Calculated properties

[PBEsol+DMFT] TaTiSe4 [C2/m]: Sommerfeld coefficient γ = 6.834 mJ/(mol K²)
[PBEsol+DMFT] Ir4Fe5 [I4/mmm], sheared by +3.6% between the [110] and [001] axes (remark: not the ground state): Sommerfeld coefficient γ = 63.666 mJ/(mol K²)
[PBEsol+DMFT] GaNi2Ti3 [P4/mmm], at the lattice parameters of Sc3Ni2Ga: Sommerfeld coefficient γ = 38.160 mJ/(mol K²)
[PBEsol+DMFT] SnPd4 [Fdd2], (100) facet, film thickness 7.2 Å: Sommerfeld coefficient γ = 3.515 mJ/(mol K²)
[PBEsol+DMFT] TiBC [P63/mmc], at the lattice parameters of ScBC: Sommerfeld coefficient γ = 5.463 mJ/(mol K²)
[PBEsol+DMFT] PtNiFe6N2 [P4/mmm], 33% unlike-species pairs, P4/mmm ordering: Sommerfeld coefficient γ = 201.8 mJ/(mol K²)
[PBEsol+DMFT] RuAl2 [P4/mmm]: Sommerfeld coefficient γ = 2.694 mJ/(mol K²)
[PBEsol+DMFT] Ti3B2O [Immm]: Sommerfeld coefficient γ = 3.666 mJ/(mol K²)
[PBEsol+DMFT] AuNi2Y3 [P4/mmm]: Sommerfeld coefficient γ = 11.340 mJ/(mol K²)
[PBEsol+DMFT] ZnTi2O4 [Cmcm], on the lattice of ZnAl2O4: Sommerfeld coefficient γ = 6.251 mJ/(mol K²)
[PBEsol+DMFT] Zn2Ti [P-62m]: Sommerfeld coefficient γ = 5.196 mJ/(mol K²)
[PBEsol+DMFT] NiCr3 [Pm-3n]: Sommerfeld coefficient γ = 18.604 mJ/(mol K²)